First-principles data

## Pt2AgAu5 (space group I4/mmm, No. 139), -1% uniaxial strain along [110]
GGA-PBEsol results
average DOS within approximately ±0.2 eV of the Fermi level: 0.437 states/eV per atom
strain energy Es: 0.192 meV/atom
σ (uniaxial, tension positive): -0.400 GPa

## calcium tantalum oxynitride (CaTaO2N) (space group Pmc21, No. 26)
r²SCAN results
longitudinal e_max: 5.67 C/m²
longitudinal d_max: 20.3 pC/N
largest shear piezoelectric modulus d: 28.3 pC/N
hydrostatic piezoelectric strain coefficient (magnitude): 22.6 pC/N
piezoelectric voltage constant g33 maximized over crystal orientation: 29.8 mV m/N
maximum piezoelectric coupling k² for the thickness mode: 14.3 %

## Zr3PdZn3 (space group Imm2)
r²SCAN results
Pd atomic magnetic moment μ(Pd): 0.05 Bohr magnetons

## Sc5ZrC4 (space group C2/m, No. 12)
r²SCAN results
G: 86 GPa
Young modulus: 207 GPa

## methane (CH4) (space group I-43m, No. 217)
PET-OMat-S+D3(BJ) (machine-learned potential) results
lowest Γ-point phonon frequency excluding acoustic modes (imaginary reported as negative): 177.9 cm-1

## FePt3 (space group P63/mmc, No. 194)
r²SCAN results
density of states at the Fermi level with spin-orbit coupling: 0.65 per eV per atom
E_coh (SOC): 5.24 eV atom⁻¹

## Ta3VRu2 (space group P4/mmm, No. 123)
r²SCAN results
N(EF): 0.46 per eV per atom

## Sr3AlP3 (space group Cmce, No. 64), substitutional iron on the aluminum site, in the growth that favours it most
r2SCAN+rVV10 with HSE06 band edges results
E_form at the VBM (q = +3): 0.30 eV
E_form at the VBM (q = +2): 0.02 eV
E_form at the VBM (q = +1): 0.02 eV
E_form at the VBM (q = 0): 0.38 eV
E_form at the VBM (q = -1): 1.79 eV
E_form at the VBM (q = -2): 4.04 eV